Computed values

MnCr2SiSe6 (space group R3) / MACE-MPA-0 (machine-learned potential) / formation energy -0.41 eV per atom
Cu₄FeGaRh₄O₁₁ (space group P3m1, #156) / r2SCAN+U / formation energy -1.10 eV per atom
CePt₂In₆Sn (space group I4/mmm, #139) / r2SCAN+rVV10 / formation energy -0.60 eV per atom
NbAs (space group Pnma, #62) / r2SCAN meta-GGA / formation energy -0.72 eV per atom
InAl₂GaTeSe₃ (space group Cm, #8) / r2SCAN+rVV10 (remark: doubtful: it includes the strain energy of another functional's geometry) / formation energy -0.65 eV per atom
Ti₂MoCu (space group P4/mmm, #123) / r2SCAN meta-GGA / formation energy -0.13 eV per atom
Sc₂InYN₄ (space group C2/m, #12) / vdW-DF (remark: doubtful: it includes the strain energy of another functional's geometry) / formation energy -1.52 eV per atom
NbWTiC₃ (space group Amm2, #38) / DFT (PBEsol) / formation energy -0.17 eV per atom
Sn₆Ge₅Si (space group P3m1, #156) / r2SCAN+rVV10 (remark: doubtful: it includes the strain energy of another functional's geometry) / formation energy 0.13 eV per atom
CrCo₂Zn (space group P4/mmm, #123) / r2SCAN meta-GGA / formation energy 0.12 eV per atom
TaNb₃S₈ (space group C2/m, #12) / rVV10 / formation energy -1.15 eV per atom
BaCuSF (space group P4/nmm) / LAK / formation energy -2.32 eV per atom
Np₂SnF₁₁ (space group Ibam, #72) / r2SCAN+U / formation energy -3.46 eV per atom
CsAlCr₂O₈ (space group C2/m, #12) / r2SCAN meta-GGA / formation energy -2.24 eV per atom
RbLi₂CrO₄ (space group I-42m, #121), spins ferromagnetic / r2SCAN meta-GGA / formation energy -2.07 eV per atom
Sn2TiSe6 (space group R-3) / SevenNet-l3i5 (machine-learned potential) (remark: doubtful: it includes the strain energy of another functional's geometry) / formation energy -0.59 eV per atom
Al₃Ga₃Sb₄As₂ (space group P3m1, #156) / DFT (PBEsol) / formation energy -0.17 eV per atom
FeNi2Pd5 (space group Pbam) / r2SCAN meta-GGA / formation energy -0.07 eV per atom
FePt₄ (space group C2, #5) / r2SCAN meta-GGA / formation energy -0.17 eV per atom
Y2IrO5 (space group C2/c) / r2SCAN meta-GGA / formation energy -2.71 eV per atom
NaPbCuF₆ (space group P312, #149) / r2SCAN meta-GGA / formation energy -2.30 eV per atom
Sr3Zn3Ga8 (space group C2/m) / r2SCAN meta-GGA / formation energy -0.36 eV per atom
CaGdO(BO₃) (space group Pnma, #62) / r2SCAN meta-GGA / formation energy -3.33 eV per atom
Zr₇N (space group P6₃/m, #176), no spin / r2SCAN meta-GGA / formation energy -0.51 eV per atom
K₆NaMg₇H₈F₁₃ (space group P4mm, #99) / r2SCAN meta-GGA / formation energy -2.35 eV per atom
Na3RhO4 (space group I4/mmm) / HSE06 hybrid DFT (remark: doubtful: it includes the strain energy of another functional's geometry) / formation energy -1.00 eV per atom
Cu(HSO₄)₂ (space group P2₁/c, #14) / r2SCAN meta-GGA / formation energy -1.21 eV per atom
TlCuGaF6 (space group C2) / r2SCAN+U / formation energy -2.37 eV per atom
InNbO₄ (space group C2/c, #15) / AM05 (remark: doubtful: it includes the strain energy of another functional's geometry) / formation energy -2.15 eV per atom
CdFeTi(PO4)3 (space group R3c) / r2SCAN+U / formation energy -2.47 eV per atom
Co₃Ga (space group I4/mmm, #139) / MACE-MPA-0 (machine-learned potential) / formation energy -0.10 eV per atom
NbMo₃CN₃ (space group P3m1, #156) / RPA@PBEsol (remark: doubtful: it includes the strain energy of another functional's geometry) / formation energy -0.45 eV per atom